DFT results

Crystal; Symmetry; Method; Result
Ga4SSe5; C2/m; PET-OMAD-S (machine-learned potential); "cell volume V 421.2 Å³; number of formula units Z 2"
CoLa; R-3m, rhombohedral; DFT (PBEsol); unit cell volume (hexagonal axes, 12 atoms) 286.0 Å³